crystal & space group & system & method & remark & result & measured \\
\hline
trigonal Mn2PdO6 & P-31m, #162 & - & r²SCAN+U+rVV10 & without LO-TO splitting & highest-frequency Γ mode without LO–TO splitting 602 cm⁻¹ & - \\
cubic Si3As4 & P-43m, #215 & - & DFT-r2SCAN & - & electron polaron coupling constant α 0.060; polaron binding energy E_pol (electron) 2.5 meV; effective mass of the electron polaron 0.35 m_0; valence-band Fröhlich constant 0.064; hole polaron binding energy 2.7 meV; hole-polaron mass m_pol 0.34 m_0 & - \\
triclinic AuSeO3 & P-1, #2 & - & HSE06+D3 & - & heat of formation -0.35 eV atom⁻¹ & - \\
L21 Co2TiAl & - & - & DFT-HSE06 & - & a 5.879 angstrom & a = 5.847 Å (L2_1 (Heusler)) \\
triclinic C12H11NO2S2 & P-1, #2 & - & r²SCAN+rVV10 & - & number of 2p electrons per nitrogen atom in filled states 3.6; VBM-referenced center of mass of the occupied N 2p partial DOS -3.75 eV; number of 3p electrons per sulfur atom in filled states 3.7; VBM-referenced center of mass of the occupied S 3p partial DOS -3.67 eV & - \\
tetragonal ZrZn2Sn & P4/mmm, #123 & (001) slab & DFT-r2SCAN & - & surface formation energy 1.21 J/m² & - \\
Bi2SeTe2 & C2/m & - & rVV10 & - & highest phonon frequency at q = 0 for the cell used in the calculation 142.0 cm⁻¹ & - \\
Li2BaGeTeSe3 & Cm & - & r²SCAN+rVV10 & - & V_zz(Te) 51.3 ×10²¹ V/m²; EFG asymmetry parameter η at the Te site 0.03 & - \\
tetragonal Mn4Cu2Ga2N & P4/mmm, #123 & - & DFT-r2SCAN & - & elastic stiffness constant C11 182 GPa; elastic stiffness constant C12 53.1 GPa; elastic stiffness constant C13 72.2 GPa; elastic stiffness constant C33 154 GPa; elastic stiffness constant C44 62.0 GPa; elastic stiffness constant C66 63.4 GPa & - \\
monoclinic HfZr2PtS8 & C2/m, #12 & - & SevenNet-0 (machine-learned potential) & - & min. optical phonon freq. at Γ (imag. as negative) 30.14 cm⁻¹ & - \\
trigonal Ba3In3Ge2TaO14 & P3, #143 & - & DFT-HSE06 & - & calculated smallest direct band-gap energy E_g,dir 4.44 eV; calculated SOC-corrected band gap 4.41 eV; theoretical density 5.97 g cm⁻³; energy relative to competing phases 16 meV per atom & - \\
orthorhombic Y2IrNi & Amm2, #38 & (010) slab, 3.9 Å thick & DFT-HSE06 & - & mean density of states in a window of roughly ±0.2 eV centred on E_F 0.499 states/eV per atom & - \\